DFT results

1. monoclinic Cs2Ag2NpSe4 in #12: r²SCAN+rVV10 energy above the convex hull 0.0 meV per atom, cohesive energy of the solid 3.83 eV atom⁻¹, mass per unit volume 6.48 g/cm3, formation energy per atom including spin-orbit coupling -1.195 eV atom⁻¹
2. triclinic Zr2ON2 in #1: r2SCAN meta-GGA energy above the convex hull 61 meV per atom, cohesive energy of the solid 7.10 eV atom⁻¹, mass per unit volume 6.20 g/cm3
3. tetragonal ZnNi2O4 in #88: r2SCAN meta-GGA energy above the convex hull 0.0 meV per atom, cohesive energy of the solid 4.44 eV atom⁻¹, mass per unit volume 5.99 g/cm3
4. monoclinic RbGdSiSe4 in #4: r²SCAN+rVV10 energy above the convex hull 0.0 meV per atom, cohesive energy of the solid 4.40 eV atom⁻¹, mass per unit volume 4.85 g/cm3